Calculated properties

Formula  Symmetry  Method  Result
monoclinic CaAg₂RuF₈  No. 10  DFT-r2SCAN  largest spin moment within a sphere 1.11 μB
orthorhombic CrBAsO  No. 26  DFT-r2SCAN  largest spin moment within a sphere 3.12 μB; best other order less best altermagnet -277 meV per magnetic atom